Simulation summary

| Crystal | Space group | Theory | Result |
|---|---|---|---|
| ZrTa$_2$Al$_4$ | #139 | SevenNet-0 (machine-learned potential) | unit cell volume (14 atoms) 252.9 Å³ |
| Li$_2$HfN$_2$ | #164 | optB86b-vdW | unit cell volume (Z = 1) 49.50 Å³; volume per atom 9.900 Å³ |
| MgCdSn2P4 | I-4 | r²SCAN+rVV10 | unit cell volume 400.0 Å³; number of formula units Z 2; volume per atom 25.00 Å³ |
| La$_2$GaNiO$_6$ | #148 | PET-OMat-S (machine-learned potential) | unit cell volume (hexagonal axes) 361.3 Å³; number of formula units Z 3; volume per atom 12.04 Å³ |
| Ta$_4$Pt$_3$ | #191 | r²SCAN | unit cell volume 117.1 Å³; number of formula units Z 1; volume per atom 16.74 Å³ |
| DyIrGe$_2$ | #71 | r²SCAN | unit cell volume (Z = 8) 602.9 Å³ |
| LiHoIn$_2$ | #63 | r²SCAN | unit cell volume (16 atoms) 364.0 Å³ |
| KSrInBr$_6$ | #163 | r²SCAN+rVV10 | unit cell volume (18 atoms) 641.9 Å³; volume per atom 35.66 Å³ |
| RbHf$_4$N$_5$ | #187 | r²SCAN | unit cell volume 133.8 Å³; number of formula units Z 1; volume per atom 13.38 Å³ |
| Hf$_2$ZrVN$_4$ | #47 | HSE | unit cell volume (Z = 1) 89.92 Å³; volume per atom 11.24 Å³ |
| CoFe | #166 | PET-OMat-S (machine-learned potential) | unit cell volume (hexagonal axes) 67.90 Å³; number of formula units Z 3 |
| R-Nb$_2$O$_5$ | - | r²SCAN | unit cell volume (14 atoms) 196.1 Å³; volume per atom 14.01 Å³ |
| GaInO$_3$ | #146 | SevenNet-l3i5 (machine-learned potential) | unit cell volume (hexagonal axes, 30 atoms) 361.5 Å³ |
| Rb$_2$MgHgF$_6$ | #225 | r²SCAN | unit cell volume 627.9 Å³; number of formula units Z 4; volume per atom 15.70 Å³ |
| CoWP | #62 | GGA-PBEsol | unit cell volume 142.3 Å³; number of atoms in the cell 12 |
| La$_2$Ni$_2$Au | #65 | MACE-MPA-0 (machine-learned potential) | unit cell volume (Z = 2) 219.2 Å³ |
| LiVPO$_5$ | #62 | r²SCAN | unit cell volume (32 atoms) 332.8 Å³ |
| NaGa$_2$ | #191 | GGA-PBE | unit cell volume (3 atoms) 63.99 Å³; volume per atom 21.33 Å³ |
| UPd2Pb2 | I4/mmm | r²SCAN | unit cell volume (Z = 2) 241.9 Å³ |
| Zr6Re6AlSi5 | P-62m | r²SCAN | unit cell volume 582.5 Å³; number of atoms in the cell 36 |
| CoBeAl$_3$ | #63 | r²SCAN | unit cell volume (20 atoms) 269.4 Å³ |
| monoclinic NaNiO$_2$ | - | r²SCAN | unit cell volume 77.95 Å³; number of formula units Z 2 |
| Li$_5$Fe$_3$O$_8$ | #166 | r²SCAN+U | unit cell volume (hexagonal axes) 416.6 Å³; number of atoms in the cell 48 |
| BiHgSe$_2$Br | #12 | r²SCAN+rVV10 | unit cell volume 549.2 Å³; number of atoms in the cell 20; volume per atom 27.46 Å³ |